## In3GaP2As2 (No. 156)
MACE-MPA-0 (machine-learned potential) results
volume of the conventional unit cell: 213.9 Å³
number of atoms in the cell: 8
volume per atom: 26.74 Å³